First-principles data

TcI$_{4}$ (technetium tetraiodide) (space group P2/c); r2SCAN+rVV10; hole effective mass at 8° from the normal to the ab plane: 1.7 m0; effective hole mass parallel to b: 4.0 m0; effective mass of holes at 8° to the a-axis: 7.0 m0
wurtzstannite Cu$_{2}$MnGeSe$_{4}$; r²SCAN; a-axis hole effective mass: 0.60 m0; effective hole mass parallel to b: 2.2 m0; effective mass of holes in the c direction: 2.3 m0